Computed values

We ran HSE06 on a neutral Zr-on-Hf antisite in HfZr2Zn3 (P4/mmm) (24-atom cell) and found that its density of states within about 0.4 eV of the Fermi energy is 0.285 states/eV per atom.